* Ga3RuMg2 (Cmcm): r²SCAN reflectance at a wavelength of 450 nm 50 %, reflectance at a wavelength of 550 nm 48 %, reflectance at a wavelength of 633 nm 49 %, reflectance at a wavelength of 650 nm 50 %
* Mg2Ir3P (R-3m): r²SCAN reflectance at a wavelength of 450 nm 59 %, reflectance at a wavelength of 550 nm 56 %, reflectance at a wavelength of 633 nm 60 %, reflectance at a wavelength of 650 nm 60 %